Computed values

| formula | space group | functional | result |
|---|---|---|---|
| Li5CuO4 | C2/m | r²SCAN | unit cell volume (Z = 2) 187.4 Å³ |
| W$_{2}$Si (tungsten silicide) | P$\bar{3}$1m | GGA-PBEsol | cell volume V 157.4 Å³; number of formula units Z 3; volume per atom 17.49 Å³ |
| K$_{2}$BaSnTe$_{4}$ (potassium barium tin telluride) | I$\bar{4}$2m | r²SCAN | unit cell volume (Z = 2) 610.9 Å³ |
| CaSrSn$_{2}$Se$_{6}$ (calcium strontium tin selenide) | Imm2 | r²SCAN | unit cell volume 559.7 Å³; number of formula units Z 2 |
| YCo$_{2}$As$_{2}$ (yttrium cobalt arsenide) | I4/mmm | r²SCAN | cell volume 156.9 Å³; number of atoms in the cell 10 |
| In2PSb | R3m | GGA-PBEsol | unit cell volume (hexagonal axes) 366.4 Å³; number of formula units Z 3; volume per atom 30.53 Å³ |
| FO$_{2}$YZn | R3m | r²SCAN | conventional cell volume (hexagonal axes, Z = 3) 197.2 Å³ |
| Al$_{3}$As$_{2}$P | I$\bar{4}$m2 | PET-OMAD-S (machine-learned potential) | unit cell volume 264.4 Å³; number of atoms in the cell 12; volume per atom 22.04 Å³ |
| CaBeO2 | P3121 | r²SCAN | unit cell volume (12 atoms) 125.8 Å³ |
| Ag$_{2}$AuCu$_{3}$In$_{4}$Sn$_{2}$ | Fmm2 | DFT-LDA | cell volume V 941.8 Å³; number of formula units Z 4 |
| CIn$_{2}$S | P3m1 | GGA-PBE | unit cell volume 85.77 Å³; number of atoms in the cell 4 |
| Ga$_{2}$In$_{2}$Se$_{3}$Te$_{3}$ | Cm | rev-vdW-DF2 | conventional cell volume 582.7 Å³; number of atoms in the cell 20; volume per atom 29.13 Å³ |